## silver indium diselenide [P3m1]
PBEsol results
conventional cell volume: 110.2 Å³
number of atoms in the cell: 4
volume per atom: 27.55 Å³

## Ba$_2$SeSr$_2$Te$_3$ [Cmmm]
PET-OMAD-S (machine-learned potential) results
conventional cell volume: 599.0 Å³
number of formula units Z: 2

## lithium tetraselenophosphate [Pmn2$_1$]
SOGGA results
conventional cell volume: 357.6 Å³
number of atoms in the cell: 16
volume per atom: 22.35 Å³

## Al$_5$NbNiRu$_5$ [I$\bar{4}$m2]
r2SCAN results
conventional cell volume: 323.7 Å³
number of formula units Z: 2